Computed values

1. SnZrICl5 [P1, triclinic]: PET-OMAD-S (machine-learned potential) unit cell volume (8 atoms) 239.9 Å³, volume per atom 29.99 Å³
2. ScCo2Zr [Fm-3m]: PET-OMat-S (machine-learned potential) volume of the unit cell 252.7 Å³, number of atoms in the cell 16, volume per atom 15.79 Å³
3. CsPbF3 [R3c, rhombohedral]: PBE0 unit-cell volume (hexagonal axes) 682.8 Å³, number of formula units Z 6
4. AuAg4Al [Cmmm, orthorhombic]: PBEsol cell volume (12 atoms) 196.7 Å³